Calculated properties

Within r²SCANh, HgZn3O4 (Pmn21) is found to have a unit cell volume of 207.4 Å³ and a number of atoms in the cell of 16.

Within SevenNet-l3i5 (machine-learned potential), ZrMoN2 (R-3m) is found to have a cell volume V (hexagonal axes) of 137.1 Å³, a number of formula units Z of 3 and a volume per atom of 11.43 Å³.

Within rev-vdW-DF2, Hf3NbC4 (Pm-3m) is found to have a conventional cell volume (8 atoms) of 96.44 Å³.

Hf4Mo4Re3Cu (P3m1) was studied in r2SCAN meta-GGA, where its cell volume V (Z = 1) equals 206.3 Å³.

La2NI3 (P-1) was studied in vdW-DF-cx, where its cell volume V equals 807.1 Å³, its number of atoms in the cell equals 24 and its volume per atom equals 33.63 Å³.

zirconium difluoride (I4/mmm) was studied in DFT (PBEsol), where its cell volume V equals 74.32 Å³ and its number of atoms in the cell equals 6.

BaSr3S2H4 (Cm) was studied in r2SCAN meta-GGA, where its unit cell volume equals 447.1 Å³ and its number of formula units Z equals 2.

CdHg3SSeTe2 (Cm) was studied in r2SCAN meta-GGA, where its cell volume V equals 501.9 Å³ and its number of formula units Z equals 2.

the rubidium gold zinc arsenide Rb2Au2ZnAs2 (C2/m) was studied in r2SCAN meta-GGA, where its conventional cell volume (14 atoms) equals 481.9 Å³.

the beryllium magnesium zinc telluride BeMgZn2Te4 (P-42m) was studied in DFT (PBEsol), where its unit cell volume equals 220.9 Å³ and its number of atoms in the cell equals 8.

defect chalcopyrite zinc aluminum selenide was studied in r2SCAN meta-GGA, where its volume of the conventional unit cell equals 338.5 Å³, its number of atoms in the cell equals 14 and its volume per atom equals 24.18 Å³.

La6PS5 (C2/m) was studied in DFT (PBEsol), where its volume of the unit cell equals 595.6 Å³ and its number of atoms in the cell equals 24.